DFT results

## Li2ZnTiO4 (I-42m), temperature: 300
r2SCAN+U results
phonon thermal conductivity κ_ph in the direction where it is highest, from the Boltzmann equation with r2SCAN+U at room temperature: 22.24 W/m·K
directionally averaged isotopically pure lattice thermal conductivity κ_lat at room temperature from the Boltzmann transport equation with r²SCAN+U: 20.28 W/m·K
four-phonon scattering fraction for heat-carrying modes at room temperature from the Boltzmann transport equation with r2SCAN+U: 6.2 %
r2SCAN+U BTE phonon MFP at 50% thermal conductivity accumulation at room temperature: 57.9 nm
κ_ph,a (300 K, r2SCAN+U BTE): 22.24 W/m·K
lattice thermal conductivity along the b axis at room temperature (BTE, r2SCAN+U): 22.24 W/m·K